Calculations on CaPdCuGa2 in I-4m2, #119 (at 5 GPa) with r2SCAN yield a density ρ of 6.705 g/cm^3 and an average nearest-neighbour interatomic distance of 2.587 Å.
With r2SCAN+rVV10, we obtain for zirconium yttrium oxide glass (Y/(Zr+Y) = 0.45) (remark: a learned potential made the glass) a density ρ of 5.346 g/cm^3, a Young's modulus of 134 GPa, a ⟨CN_cation⟩ of 6.51, a mean bond distance of 2.212 Å and an energy of formation from the elements of -3.75 eV per atom.
Calculations on Ni2NbO5 in Pbca, #61 with r2SCAN+U yield a density ρ of 5.70 g/cm^3 and a ΔE vs. competing phases of 50 meV per atom.
With r2SCAN, we obtain for Fe3IrO6 in R-3, #148 a density ρ of 7.16 g/cm^3, a ΔE vs. competing phases of 105 meV per atom and an atomisation energy per atom of 5.19 eV per atom.
With r2SCAN+U, we obtain for YCrSbO6 in P-31c a density ρ of 5.42 g/cm^3 and a spin-orbit-corrected formation energy per atom of -2.456 eV per atom.
Calculations on Se-Si-Ge glass (15 at.% Si and 5 at.% Ge, balance Se) with r2SCAN+rVV10 (remark: a learned potential made the glass) yield a density ρ of 3.786 g/cm^3, a Young's modulus of 11.668 GPa, an average CN of 2.400, a mean bond distance of 2.328 Å and an energy of formation from the elements of -0.191 eV per atom.
With r2SCAN+rVV10, we obtain for La2Pd2S5 in P42/m, #84 a density ρ of 5.43 g/cm^3, a ΔE vs. competing phases of 19 meV per atom and an atomisation energy per atom of 5.24 eV per atom.
Calculations on Ba7Fe7F34 in C2/m with r2SCAN+U yield a density ρ of 4.54 g/cm^3 and a ΔE vs. competing phases of -4 meV per atom.